## monoclinic Ba3NpO6 (C2/m, No. 12)
r2SCAN+U results
computed band gap: 3.02 eV

## tetragonal LiSr2AgO4 (P4/mmm, No. 123), uniaxial strain ε = +3% along [001]
r2SCAN+rVV10 results
computed band gap: 1.05 eV